First-principles data

cadmium–cadmium sulfide (10-10) interface / r2SCAN / interface energy 0.462 J/m²
Mo5Si3 on Si(111), with segregated N / r2SCAN / interface energy 1.06 J/m²
Gd3Si5–silicon(111) interface, with segregated Bi / r2SCAN / interface energy 0.71 J/m²
YNi3–aluminum nitride (000-1) interface / r2SCAN / interface energy 1.69 J/m²
ScCu–aluminum arsenide (001) interface / r2SCAN / interface energy -0.16 J/m²
Nb3Te–aluminum nitride (000-1) interface / r2SCAN / interface energy 2.23 J/m²
cobalt monophosphide–zinc oxide (0001) interface / r2SCAN / interface energy 1.09 J/m²
Hf2Ga–InGaAs2(001) interface / r2SCAN / interface energy 0.13 J/m²
palladium ditelluride–aluminum nitride (000-1) interface / r2SCAN / interface energy 1.81 J/m²
vanadium digermanide–c-BN(001) interface / r2SCAN / interface energy 3.90 J/m²
ScNi on 3C-SiC(001) / r2SCAN / interface energy 1.08 J/m²
HfRu–germanium(001) interface / r2SCAN / interface energy 1.16 J/m²
gadolinium monosilicide–aluminum phosphide (110) interface / r2SCAN / interface energy -0.531 J/m²
gold–aluminum antimonide (001) interface / r2SCAN / interface energy -0.19 J/m²
Er3Si5–β-Ga2O3(100) interface / r2SCAN / interface energy -4.59 J/m²
chromium diphosphide–aluminum arsenide (110) interface / r2SCAN / interface energy 1.22 J/m²